r2SCAN gives ErMoB3 (P21/m) a B_0 of 210 GPa. r2SCAN gives Sr2PdZn4Ga3 intermetallic (P-4m2) a B_0 of 64 GPa.